DFT results

We ran hybrid DFT (HSE06) on CaGaON (Pca2₁) and found that its total magnetic moment is 0.00 μB per formula unit.
When In₃S₄ (P3m1) is calculated with DFT (PBEsol), the total magnetic moment is 0.00 μB per formula unit.
When As₂FeAlO₆ (R3m) is calculated with LAK (remark: another spin order may be lower), the total magnetic moment is 5.0 μB per formula unit.
When spinel-type lithium nickel oxide is calculated with DFT (PBE) (remark: another spin order may be lower), the total magnetic moment is 1.0 μB per formula unit.
We ran LAK on Zr₃VN₄ (Pm3̄m) and found that its total magnetic moment is 0.00 μB per formula unit.
We ran PBE+U on Cs₂SnCoO₃ (Pnma) (remark: another spin order may be lower) and found that its total magnetic moment is 3.00 μB per formula unit.
We ran DFT (LDA) on Hf₆Mn₃NiIr₂ (Immm) and found that its total magnetic moment is 0.00 μB per formula unit.
When Co₃GeAl₂ (P4/mmm) is calculated with DFT (PBEsol) (remark: another spin order may be lower), the total magnetic moment is 1.28 μB per formula unit.